HSE06, as a correction to r²SCAN+rVV10 run on CaSb2F12(001) slab (P-4m2, No. 115) finished: HSE06 depth of the valence band maximum below the vacuum level = 12.02 eV, HSE06 electron affinity of the most stable surface = 4.49 eV
HSE06, as a correction to r²SCAN+rVV10 run on chalcopyrite InCuTe2(110) slab finished: HSE06 depth of the valence band maximum below the vacuum level = 5.15 eV, HSE06 electron affinity of the most stable surface = 3.94 eV
HSE06, as a correction to r²SCAN+U+rVV10 run on manganotapiolite (Ta2MnO6), (110) facet finished: HSE06 depth of the valence band maximum below the vacuum level = 7.35 eV, HSE06 electron affinity of the most stable surface = 4.18 eV
HSE06, as a correction to r²SCAN+rVV10 run on orthorhombic perovskite PbBaO3(101) slab (remark: from the mean of two faces 1.6 eV apart; about 1.6 eV more on a face of like energy; a learned potential puts a cut that couldn't be used 0.08 J/m² lower) finished: HSE06 depth of the valence band maximum below the vacuum level = 5.32 eV, HSE06 electron affinity of the most stable surface = 4.79 eV